Calculations on SrVN2 [#129] with r2SCAN meta-GGA yield a cell volume V (8 atoms) of 111.3 Å³.